Calculated properties

compound, space group, case, theory, remark, net spin moment [μ_B/atom]
platinum sesquisulfide (Pt2S3), "C2/m, no. 12", -, r²SCAN+D4, -, 0.00
InZnCu14, "P4/mmm, no. 123", -, DFT (r2SCAN), -, 0.00
ScK5O4, "Pmmn, no. 59", -, DFT (r2SCAN), -, 0.00
OsIr2O6, "P4_2/mnm, no. 136", -, DFT (PBEsol), -, 0.00
Ba4LuMn3O12, R-3m, -, r²SCAN+U, -, 0.10
Co3MnGe2, "P-3m1, no. 164", -, DFT (r2SCAN), -, 1.03
MgSc3Fe2, P4/mmm, "(110) surface, 8.8 Å film", hybrid DFT (HSE06), -, 0.56
RhRu3V4, "P4/mmm, no. 123", -, DFT (r2SCAN), -, 0.00
PaInO4, "C2/c, no. 15", -, DFT (r2SCAN), -, 0.00
Ir2USi2, "P4/nmm, no. 129", -, TASK, not the ground state, 0.48
barium nickel fluoride (BaNiF4), "Cmc2_1, no. 36", -, r²SCAN+D3, in its own antiferromagnetic order, 0.00
PuSeS, "P2_1/c, no. 14", -, DFT (r2SCAN), -, 1.68